Computed values

Calculations on C6H4CuN2O10 [C2/c] with r²SCAN+rVV10 shifted to the HSE06 gap yield a refractive index at 589 nm for light polarized along b of 1.67, a refractive index (589 nm, 17° from c) of 1.86 and a n(589 nm) at 46° from the a axis of 2.25.
With r²SCAN shifted to the HSE06 gap, we obtain for CrON [C2/m] a principal refractive index at 589 nm (19° from b) of 3.69, a refractive index (589 nm, 19° from c) of 4.18 and a n(589 nm) at 11° from the a axis of 4.61.
Calculations on NaTbSeS [R3m] with r²SCAN shifted to the HSE06 gap yield a no(589 nm) of 2.48 and an index of refraction along c at a wavelength of 589 nm of 2.31.
Calculations on C12H26S2 [P-1] with r²SCAN+rVV10 shifted to the HSE06 gap yield a refractive index (589 nm, 36° from c) of 1.67, a n(589 nm) at 20° from the a axis of 1.67 and a principal refractive index at 589 nm (29° from b) of 1.72.
With r²SCAN+rVV10 shifted to the HSE06 gap, we obtain for Cs3Ca2I2Cl5 [I4/mmm] a no(589 nm) of 1.74 and an index of refraction along c at a wavelength of 589 nm of 1.76.
With r²SCAN+rVV10 shifted to the HSE06 gap, we obtain for C13H12N2O5 [P-1] a refractive index (589 nm, 49° from c) of 1.67, a n(589 nm) at 29° from the a axis of 1.99 and a principal refractive index at 589 nm (27° from b) of 2.35.
With r²SCAN+U+rVV10 shifted to the HSE06 gap, we obtain for HgMn4Br8 [R-3m] a no(589 nm) of 1.89 and an index of refraction along c at a wavelength of 589 nm of 1.87.
With r²SCAN+rVV10 shifted to the HSE06 gap, we obtain for HgPoCl [C2/m] a refractive index (589 nm, 28° from c) of 2.86, a n(589 nm) at 34° from the a axis of 3.36 and a refractive index at 589 nm for light polarized along b of 3.62.
Calculations on Cs2Mn(AsO4)(CO3) [P21/m] with r²SCAN+U shifted to the HSE06 gap yield a refractive index at 589 nm for light polarized along b of 1.60, a n(589 nm) nearly ⊥ bc of 1.72 and a refractive index (589 nm, 9° from c) of 1.78.
With r²SCAN shifted to the HSE06 gap, we obtain for KAg2PSeS3 [Cm] a n(589 nm) at 15° from the a axis of 2.37, a refractive index at 589 nm for light polarized along b of 2.54 and a refractive index (589 nm, 55° from c) of 2.56.
With r²SCAN+rVV10 shifted to the HSE06 gap, we obtain for NaSbTeSe [R3m] a no(589 nm) of 5.14 and an index of refraction along c at a wavelength of 589 nm of 3.78.
With r²SCAN+rVV10 shifted to the HSE06 gap, we obtain for C11H9ClN4O4 [P-1] a principal refractive index at 589 nm (23° from b) of 1.64, a n(589 nm) at 41° from the a axis of 1.89 and an index of refraction at 589 nm almost perpendicular to the ab-plane of 2.08.
Calculations on SrCuF6 [P-1] with r²SCAN shifted to the HSE06 gap yield a n(589 nm) at 44° from the a axis of 2.03, a refractive index (589 nm, 44° from c) of 2.07 and a principal refractive index at 589 nm (38° from b) of 2.19.
With r²SCAN shifted to the HSE06 gap, we obtain for LiTl2US4 [P2/m] a n(589 nm) at 35° from the a axis of 2.83, a refractive index at 589 nm for light polarized along b of 2.96 and a refractive index (589 nm, 19° from c) of 3.37.
With r²SCAN shifted to the HSE06 gap, we obtain for Li2La2O2TeSe [P4mm] a no(589 nm) of 2.48 and an index of refraction along c at a wavelength of 589 nm of 2.40.
Calculations on KLi2BO3 [Pnma] with r²SCAN shifted to the HSE06 gap yield a refractive index na at 589 nm of 1.55, a refractive index at 589 nm for light polarized along b of 1.58 and an index of refraction along c at a wavelength of 589 nm of 1.56.
Calculations on CsAgCoCl4 [P21/m] with r²SCAN+U+rVV10 shifted to the HSE06 gap yield a refractive index at 589 nm for light polarized along b of 1.78, a refractive index (589 nm, 22° from c) of 1.79 and a n(589 nm) at 38° from the a axis of 1.83.
Calculations on Rb2Sr2NpS6 [C2/m] with r²SCAN+rVV10 shifted to the HSE06 gap yield a refractive index (589 nm, 31° from c) of 2.53, a principal refractive index at 589 nm (46° from b) of 2.80 and a n(589 nm) at 40° from the a axis of 3.14.
Calculations on arsenopyrite (iron sulfarsenide) with r²SCAN shifted to the HSE06 gap yield a refractive index at 589 nm for light polarized along b of 4.68, a refractive index (589 nm, 3° from c) of 5.26 and a n(589 nm) nearly ⊥ bc of 5.39.